compound	space group	functional	result
Sc₅PS₄	Immm	DFT-r2SCAN	shear modulus 62 GPa; elastic modulus 156 GPa
LiLa2SbO6	P21/c	DFT-r2SCAN	shear modulus 58 GPa; elastic modulus 144 GPa
Pt₃NiW₂	Pmmm	DFT-r2SCAN	shear modulus 138 GPa; elastic modulus 359 GPa
Sr2YCr3O8	P4/mmm	r2SCAN+U	shear modulus 81.3 GPa; elastic modulus 207 GPa; Poisson coefficient 0.27; ρ 5.37 g cm⁻³; modulus of hydrostatic compression 148 GPa; A^U 0.69
Ga₂Fe₂Sc₂C	C2/m	DFT-r2SCAN	shear modulus 62.9 GPa; elastic modulus 158 GPa; Poisson coefficient 0.26; ρ 5.61 g cm⁻³; modulus of hydrostatic compression 109 GPa; A^U 0.70
PtTa₃N	Cmcm	DFT-r2SCAN	shear modulus 62.3 GPa; elastic modulus 174 GPa; Poisson coefficient 0.40; ρ 17 g cm⁻³; modulus of hydrostatic compression 277 GPa; A^U 5.3
In₃La₉O₂	P3̄m1	DFT-r2SCAN	shear modulus 27.4 GPa; elastic modulus 69.6 GPa; Poisson coefficient 0.27; ρ 6.70 g cm⁻³; modulus of hydrostatic compression 50.9 GPa; A^U 0.04
InSbF₄	P2₁/c	r2SCAN+rVV10	shear modulus 5.2 GPa; elastic modulus 14.2 GPa; Poisson coefficient 0.37; ρ 4.95 g cm⁻³; modulus of hydrostatic compression 15.7 GPa; A^U 5.3
CaTaGe	P4/nmm	DFT-r2SCAN	shear modulus 43.0 GPa; elastic modulus 107 GPa; Poisson coefficient 0.24; ρ 7.40 g cm⁻³; modulus of hydrostatic compression 67.1 GPa; A^U 1.8
AlZr₃C	Cmcm	DFT-r2SCAN	shear modulus 93.5 GPa; elastic modulus 228 GPa; Poisson coefficient 0.22; ρ 5.70 g cm⁻³; modulus of hydrostatic compression 133 GPa; A^U 0.14
La₁₃Cs₁₁N₂Se₃S₂₀	Pm	DFT-r2SCAN	shear modulus 21 GPa; elastic modulus 53 GPa
Au₂La₃Ca	Pmc2₁	DFT-r2SCAN	shear modulus 14.4 GPa; elastic modulus 38.8 GPa; Poisson coefficient 0.35; ρ 7.77 g cm⁻³; modulus of hydrostatic compression 42.2 GPa; A^U 0.44
AuPd₆Ba₁₂	Im3̄	DFT-r2SCAN	shear modulus 8.2 GPa; elastic modulus 21.0 GPa; Poisson coefficient 0.28; ρ 5.53 g cm⁻³; modulus of hydrostatic compression 15.8 GPa; A^U 0.43
CoMn₅P₆O₂₄	P1	r2SCAN+U	shear modulus 45.8 GPa; elastic modulus 124 GPa; Poisson coefficient 0.35; ρ 3.50 g cm⁻³; modulus of hydrostatic compression 138 GPa; A^U 1.6
Y6GaP2S3	C2/m	DFT-r2SCAN	shear modulus 55.7 GPa; elastic modulus 137 GPa; Poisson coefficient 0.23; ρ 4.66 g cm⁻³; modulus of hydrostatic compression 84.3 GPa; A^U 0.61
MgCa₂SbO₆	P2₁/c	DFT-r2SCAN	shear modulus 58.3 GPa; elastic modulus 153 GPa; Poisson coefficient 0.31; ρ 4.47 g cm⁻³; modulus of hydrostatic compression 133 GPa; A^U 0.06